Q: What does r2SCAN+rVV10 give for Zn2SnSe4 [I-4]?
A: The 1D u_rms(Zn) at 298 K is 0.118 Å, the 1D u_rms(Sn) at 298 K is 0.099 Å and the 1D u_rms(Se) at 298 K is 0.106 Å.

Task: estimate the r2SCAN result for ReBe22 [Fd-3m].
Answer: 1D u_rms(Re) at 298 K 0.045 Å and 1D u_rms(Be) at 298 K 0.077 Å